{"compound": "hcp Sc", "space_group": "P63/mmc", "method": "DFT-PBE", "conventional cell volume [Å³]": 49.31, "number of atoms in the cell": 2, "volume per atom [Å³]": 24.66}
{"compound": "Co2Fe3", "space_group": "No. 12", "method": "MACE-MPA-0 (machine-learned potential)", "unit cell volume [Å³]": 116.9, "number of formula units Z": 2, "volume per atom [Å³]": 11.69}
{"compound": "Nb3Ru", "space_group": "No. 123", "method": "DFT-r2SCAN", "volume of the conventional unit cell [Å³]": 66.84, "number of atoms in the cell": 4}
{"compound": "eta-AuSn4", "space_group": "Ccce", "method": "DFT-r2SCAN", "volume of the conventional unit cell (Z = 4) [Å³]": 510.2}
{"compound": "YbNiO3", "space_group": "P21/c", "method": "r²SCAN+U", "unit cell volume (20 atoms) [Å³]": 207.2}
{"compound": "CsCuCl3", "space_group": "No. 20", "method": "MACE-MPA-0 (machine-learned potential)", "conventional cell volume (40 atoms) [Å³]": 1204, "volume per atom [Å³]": 30.09}
{"compound": "Te8S", "space_group": "No. 5", "method": "DFT-r2SCAN", "unit cell volume [Å³]": 1271, "number of atoms in the cell": 36, "volume per atom [Å³]": 35.30}
{"compound": "Li2Sc2STe3", "space_group": "No. 5", "method": "DFT-r2SCAN", "conventional cell volume (16 atoms) [Å³]": 492.5}
{"compound": "Ti2AuNiCu2In2", "space_group": "No. 115", "method": "DFT-r2SCAN", "volume of the conventional unit cell [Å³]": 123.7, "number of atoms in the cell": 8}
{"compound": "Na2Ta2O3S3", "space_group": "No. 146", "method": "DFT-PBEsol", "unit cell volume (hexagonal axes) [Å³]": 481.7, "number of atoms in the cell": 30}
{"compound": "BaSrCl4", "space_group": "No. 31", "method": "r²SCAN+rVV10", "conventional cell volume (12 atoms) [Å³]": 326.8}
{"compound": "MgSnCl6", "space_group": "No. 148", "method": "DFT-PBEsol", "unit cell volume (hexagonal axes, Z = 3) [Å³]": 560.8}
{"compound": "Ti4C3", "space_group": "No. 166", "method": "DFT-PBE", "cell volume (hexagonal axes) [Å³]": 266.8, "number of atoms in the cell": 21}
{"compound": "Pd3Se4", "space_group": "No. 12", "method": "DFT-HSE06", "unit cell volume [Å³]": 272.6, "number of formula units Z": 2}
{"compound": "MgCdAgInS4", "space_group": "No. 8", "method": "PET-MAD-S 1.6 (machine-learned potential)", "cell volume V [Å³]": 388.3, "number of formula units Z": 2}
{"compound": "Na2Li2PtO4", "space_group": "No. 8", "method": "DFT-r2SCAN", "conventional cell volume [Å³]": 213.2, "number of atoms in the cell": 18, "volume per atom [Å³]": 11.84}
{"compound": "rock-salt PbSe", "space_group": "No. 225", "method": "DFT-PBEsol", "conventional cell volume [Å³]": 226.2, "number of formula units Z": 4}
{"compound": "Rb2KYF6", "space_group": "Fm-3m", "method": "DFT-r2SCAN", "unit cell volume [Å³]": 808.0, "number of atoms in the cell": 40, "volume per atom [Å³]": 20.20}
{"compound": "MgAu5Hg2", "space_group": "No. 139", "method": "PET-MAD-S 1.6 (machine-learned potential)", "cell volume V [Å³]": 297.8, "number of formula units Z": 2}
{"compound": "RuRh2Co", "space_group": "P4/mmm", "method": "DFT-PBEsol", "cell volume (4 atoms) [Å³]": 51.13}
{"compound": "LaPd2SbAs", "space_group": "No. 129", "method": "HSE12s", "unit-cell volume [Å³]": 210.7, "number of atoms in the cell": 10}
{"compound": "Sr5O4", "space_group": "No. 87", "method": "DFT-r2SCAN", "unit-cell volume (18 atoms) [Å³]": 362.9, "volume per atom [Å³]": 20.16}
{"compound": "In3GaP4", "space_group": "No. 215", "method": "rSCAN", "volume of the conventional unit cell [Å³]": 194.0, "number of atoms in the cell": 8}
{"compound": "tetragonal Mn2NiGa", "space_group": "No. 119", "method": "r²SCAN+rVV10", "cell volume [Å³]": 100.4, "number of formula units Z": 2}